{"compound": "InGa2N3", "space_group": "Cc", "system": "electrons in the conduction band", "method": "HSE06 with spin–orbit coupling", "Seebeck coefficient at 900 K and a carrier concentration of 1e+18 cm⁻³ [uV/K]": -400, "Seebeck coefficient at 900 K and a carrier concentration of 1e+19 cm⁻³ [uV/K]": -211, "Seebeck coefficient at 900 K and a carrier concentration of 1e+20 cm⁻³ [uV/K]": -74}
{"compound": "CrSbS2", "space_group": "R-3m", "method": "DFT-r2SCAN", "real part of the relative permittivity at 633 nm": 7.4, "ε_2 at 633 nm": 10}
{"compound": "a-Si0.31N0.43H0.26 (2.112 g/cc)", "method": "r2SCAN+rVV10", "remark": "a learned potential made the glass", "⟨Z*⟩ of H [e]": 0.09, "⟨Z*⟩ of N [e]": -2.11, "⟨Z*⟩ of Si [e]": 2.82}
{"compound": "BaSrAs2", "space_group": "P-62m", "system": "(10-10) facet, top layer Ba, then 2 As, from the bulk band edges", "method": "r2SCAN+rVV10", "surface ionization potential [eV]": 2.99}